DFT results

At the an independent-particle absorption spectrum (r2SCAN, shifted to HSE06's gap) level, CuPt-ordered GaAlAs2 (space group R3m) shows a theoretical maximum solar cell efficiency for a film 50 nm thick of 9.0 % and a computed energy of the absorption threshold above the fundamental gap of 0.06 eV.